{"compound": "Al₄As₂Se₃", "space_group": "#7", "method": "r²SCAN+rVV10", "magnetization M [μ_B/atom]": 0.00}
{"compound": "BaV₂SnO₆ (barium vanadium tin oxide)", "space_group": "#123", "method": "r²SCAN+rVV10", "magnetization M [μ_B/atom]": 0.20}
{"compound": "Pu₃CSb", "space_group": "#221", "method": "DFT-r2SCAN", "magnetization M [μ_B/atom]": 3.35}
{"compound": "delafossite AgFeO2", "space_group": "R-3m", "method": "r²SCAN+U+rVV10", "magnetization M [μ_B/atom]": 0.00}
{"compound": "Sn₃Ge₅ (tin germanide)", "space_group": "#2", "method": "DFT-r2SCAN", "magnetization M [μ_B/atom]": 0.00}
{"compound": "CaSmAlO₄ (calcium samarium aluminum oxide)", "space_group": "#107", "method": "DFT-r2SCAN", "remark": "4f moments left out", "magnetization M [μ_B/atom]": 0.00}
{"compound": "intermetallic CaY₈", "space_group": "#139", "method": "DFT-r2SCAN", "magnetization M [μ_B/atom]": 0.00}
{"compound": "NaSrAmWO₆", "space_group": "#8", "method": "DFT-r2SCAN", "magnetization M [μ_B/atom]": 0.60}
{"compound": "YMg₂Si₂ (yttrium magnesium silicide)", "space_group": "#123", "method": "DFT-r2SCAN", "magnetization M [μ_B/atom]": 0.00}
{"compound": "intermetallic Ti₆NiZn₅", "space_group": "#71", "method": "DFT-r2SCAN", "magnetization M [μ_B/atom]": 0.00}
{"compound": "Sr₂GdTaO₆ (strontium gadolinium tantalum oxide)", "space_group": "#14", "method": "DFT-r2SCAN", "magnetization M [μ_B/atom]": 0.70}
{"compound": "Cr₄N₃ (chromium nitride)", "space_group": "#139", "method": "PBEsol+SOC", "remark": "doubtful", "magnetization M [μ_B/atom]": 0.17}